{"formula": "AgCrHfS4 (silver chromium hafnium sulfide)", "sg": "Imma", "xc": "r2SCAN", "formation energy relative to the convex hull [meV per atom]": 3, "cohesive energy [eV/atom]": 4.70, "crystal density [g/cm3]": 5.43, "E_form (SOC) [eV/atom]": -1.193}
{"formula": "SiC(110) [F-43m]/orthorhombic LaYO3(001)", "xc": "r2SCAN+rVV10", "W_sep [J/m2]": 2.36, "shortest nearest-neighbour distance across the interface [Å]": 1.66, "interface dipole barrier [eV]": 2.29}
{"formula": "aluminium monoselenide", "sg": "R-3m", "xc": "r2SCAN+rVV10", "monolayer thickness t (top to bottom atomic plane) [Å]": 4.85, "strain ε of the layer when freed from the bulk [%]": 0.0, "interlayer distance in the bulk crystal [Å]": 8.20, "shortest interatomic distance between layers [Å]": 3.99}
{"formula": "Y2AgGe (yttrium silver germanide)", "sg": "Amm2", "xc": "HSE06", "wavenumber of the lowest-lying optical phonon at the Brillouin zone centre (negative if imaginary) [cm^-1]": 89.23}
{"formula": "RbCaSb", "sg": "P4/nmm", "xc": "r2SCAN+rVV10", "average atomic basin volume of rubidium from Bader analysis [Å^3]": 34.4, "average atomic basin volume of calcium from Bader analysis [Å^3]": 16.7, "average atomic basin volume of antimony from Bader analysis [Å^3]": 68.8}
{"formula": "LaBi2O4Cl", "sg": "P21/c", "xc": "r2SCAN", "G-modulus [GPa]": 25, "Young modulus [GPa]": 66}
{"formula": "AlSi2Te6", "sg": "C2/c", "xc": "r2SCAN+rVV10", "G-modulus [GPa]": 9.1, "Young modulus [GPa]": 23.0, "transverse contraction ratio": 0.27, "crystal density [g/cm3]": 4.77, "bulk modulus (K) [GPa]": 14.8, "universal anisotropy index A^U": 3.0}
{"formula": "CaTe2O5", "sg": "P42/nbc", "case": "(001) face", "xc": "r2SCAN", "γ_surf [J/m2]": 0.57}
{"formula": "Ba3Dy2P4S16", "sg": "Pbcn", "xc": "PBEsol", "formation energy per atom [eV/atom]": -1.22}
{"formula": "Li2Sr8B20O36(B2O5)(OH)2", "sg": "P-1", "xc": "r2SCAN", "formation energy relative to the convex hull [meV per atom]": 0.0, "cohesive energy [eV/atom]": 6.43, "crystal density [g/cm3]": 3.42}
{"formula": "Mn2Ir5GaB2 (manganese iridium gallium boride)", "sg": "P4/mbm", "xc": "r2SCAN", "average atomic basin volume of manganese from Bader analysis [Å^3]": 10.1, "average atomic basin volume of iridium from Bader analysis [Å^3]": 17.1, "average atomic basin volume of gallium from Bader analysis [Å^3]": 9.9, "average atomic basin volume of boron from Bader analysis [Å^3]": 5.9}
{"formula": "BiGa15Te8Se32", "sg": "I-4", "xc": "HSEsol", "formation energy per atom [eV/atom]": -0.48}
{"formula": "ZrCu8In3 intermetallic", "sg": "R3m", "xc": "r2SCAN", "number of electrons in occupied 4d states per Zr atom": 3.2, "mean energy of the filled zirconium 4d states measured from the Fermi level [eV]": -2.82, "number of electrons in occupied 3d states per Cu atom": 9.7, "mean energy of the filled copper 3d states measured from the Fermi level [eV]": -3.41, "number of electrons in occupied 5s states per In atom": 1.2, "mean energy of the filled indium 5s states measured from the Fermi level [eV]": -6.26}
{"formula": "WVN2", "sg": "P-6", "xc": "rev-vdW-DF2", "electronic density of states near the Fermi level (within about 0.4 eV) [states/eV per atom]": 0.477}
{"formula": "Na2HPO3·5H2O", "sg": "Pmn21", "xc": "r2SCAN+rVV10", "G-modulus [GPa]": 12.2, "Young modulus [GPa]": 32.6, "transverse contraction ratio": 0.34, "crystal density [g/cm3]": 1.77, "bulk modulus (K) [GPa]": 32.2, "universal anisotropy index A^U": 0.67}
{"formula": "Na2TlBiIBr5", "sg": "P1", "xc": "HSE06", "calculated band gap [eV]": 3.43}
{"formula": "C8H6CrO4", "sg": "P-1", "xc": "r2SCAN+rVV10", "VB1–VB2 splitting [eV]": 0.00}
{"formula": "cubic Y2O3", "sg": "Ia-3", "case": "F on O's site next to N on O's site", "xc": "HSE06", "remark": "F_O–N_O(+5) may not be converged", "pair binding energy (Fermi level at the host's own trapped hole's level, energy cost of separating the pair) [eV]": -1.12}
{"formula": "Sc3CoC4 (scandium cobalt carbide)", "sg": "Immm", "case": "(112) face", "xc": "r2SCAN", "γ_surf [J/m2]": 1.66}
{"formula": "Pd2Zn", "sg": "P2/m", "xc": "r2SCAN", "free-carrier plasma energy without interband screening [eV]": 5.52, "minimum Drude plasma frequency over polarization directions [eV]": 4.74, "negative of the ratio of the real to the imaginary part of the permittivity at 633 nm": 0.52, "solar absorptance at zero transmittance [%]": 34, "visible transmittance T_vis at a film thickness of 10 nm [%]": 27, "bandwidth of hyperbolic dispersion [eV]": 0.00}
{"formula": "Ca4SbPO", "sg": "I4mm", "xc": "GW (G0W0@r2SCAN)", "calculated band gap [eV]": 2.48}
{"formula": "La2ReO5 (lanthanum rhenium oxide)", "sg": "I4/m", "case": "conduction-band electrons", "xc": "HSE06 + spin-orbit coupling", "thermopower S with 1e+18 carriers/cm³ at 600 K [μV/K]": -724, "thermopower S with 1e+19 carriers/cm³ at 600 K [μV/K]": -526, "thermopower S with 1e+20 carriers/cm³ at 600 K [μV/K]": -330, "thermopower S with 1e+21 carriers/cm³ at 600 K [μV/K]": -153}
{"formula": "La2GeBi", "sg": "Cmcm", "xc": "r2SCAN+rVV10", "maximum ρλ over the transport axes [×10⁻¹⁶ Ω m²]": 63.3}
{"formula": "Fe3Pt2Pd intermetallic", "sg": "P4/mmm", "xc": "HSE06", "remark": "doubtful: it includes the strain energy of another functional's geometry", "formation energy per atom [eV/atom]": -0.44}